First-principles data

Q: What does r2SCAN meta-GGA give for tetragonal GdB$_2$C$_2$ (space group P4/mbm, #127)?
A: The total magnetic moment per atom is 0.00 Bohr magnetons per atom.

Task: estimate the r2SCAN meta-GGA result for tetragonal In$_4$GeS$_3$ (space group I4/mmm, #139).
Answer: total magnetic moment per atom 0.00 Bohr magnetons per atom

Task: estimate the r2SCAN+U result for triclinic FeCr$_2$Ti$_3$(PO$_4$)$_6$ (space group P1, #1).
Answer: total magnetic moment per atom 0.33 Bohr magnetons per atom

Task: estimate the r2SCAN+U+rVV10 result for MnSnF4 (space group C2).
Answer: total magnetic moment per atom 0.00 Bohr magnetons per atom

Q: What does r2SCAN meta-GGA give for monoclinic Fe$_2$Pt$_2$PdMn$_2$Ni (space group C2/m, #12)?
A: The total magnetic moment per atom is 2.05 Bohr magnetons per atom.

Task: estimate the r2SCAN meta-GGA result for CaSi4O9 (space group C2).
Answer: total magnetic moment per atom 0.00 Bohr magnetons per atom

Task: estimate the HSE06+D3 result for LiV(PO4)F (space group P-1) (remark: the magnetic order is undecided).
Answer: total magnetic moment per atom 0.25 Bohr magnetons per atom

Task: estimate the HSE06+D3 result for orthorhombic ScSbS$_3$ (space group Pnma, #62).
Answer: total magnetic moment per atom 0.00 Bohr magnetons per atom

Q: What does DFT (PBEsol) give for hexagonal Ti$_4$SnC$_3$ (space group P6$_3$/mmc, #194)?
A: The total magnetic moment per atom is 0.00 Bohr magnetons per atom.

Task: estimate the r2SCAN meta-GGA result for Ti5TaC6 (space group C2/m).
Answer: total magnetic moment per atom 0.00 Bohr magnetons per atom

Q: What does r2SCAN+U give for rhombohedral Ba$_2$Cu$_3$RhF$_{12}$ (space group R-3m, #166)?
A: The total magnetic moment per atom is 0.11 Bohr magnetons per atom.

Task: estimate the DFT (PBEsol) result for tetragonal SrMnGa (space group P4/nmm, #129).
Answer: total magnetic moment per atom 1.03 Bohr magnetons per atom

Task: estimate the r2SCAN meta-GGA result for Ra2CaRuO6 (space group Fm-3m).
Answer: total magnetic moment per atom 0.00 Bohr magnetons per atom

Task: estimate the MVS result for CoPd2Zn (space group P4mm) (+0.75% biaxial strain in the (001) plane).
Answer: total magnetic moment per atom 0.49 Bohr magnetons per atom

Q: What does r2SCAN+U give for monoclinic Mg(VO)$_2$(PO$_4$)$_2$ (space group P2$_1$/c, #14)?
A: The total magnetic moment per atom is 0.00 Bohr magnetons per atom.

Q: What does r2SCAN meta-GGA give for monoclinic NaCa$_2$Zn$_4$N$_4$F (space group P2$_1$/m, #11)?
A: The total magnetic moment per atom is 0.00 Bohr magnetons per atom.

Task: estimate the HSE06 hybrid DFT result for Fe2Co3Ge (space group P-3m1).
Answer: total magnetic moment per atom 1.83 Bohr magnetons per atom

Q: What does DFT (PBEsol) give for monoclinic Fe$_3$Ir$_8$ (space group C2/m, #12) (+3.38% [001]/[010] shear strain)?
A: The total magnetic moment per atom is 0.64 Bohr magnetons per atom.

Task: estimate the r2SCAN meta-GGA result for trigonal Hf$_2$SnV$_2$S$_{10}$ (space group P-3m1, #164).
Answer: total magnetic moment per atom 0.14 Bohr magnetons per atom

Q: What does DFT (PBEsol) give for Pr2Zr2O5S2 (space group I4/mmm)?
A: The total magnetic moment per atom is 0.36 Bohr magnetons per atom.

Q: What does r2SCAN+U+rVV10 give for rhombohedral MgMn$_3$Cl$_8$ (space group R-3m, #166)?
A: The total magnetic moment per atom is 0.00 Bohr magnetons per atom.

Q: What does r2SCAN+U give for triclinic TlNiF$_6$ (space group P-1, #2)?
A: The total magnetic moment per atom is 0.12 Bohr magnetons per atom.

Task: estimate the r2SCAN+rVV10 result for RbTl2LaS3 (space group P21/m).
Answer: total magnetic moment per atom 0.00 Bohr magnetons per atom

Q: What does r2SCAN+U give for BaTi6O12 (space group P-1)?
A: The total magnetic moment per atom is 0.11 Bohr magnetons per atom.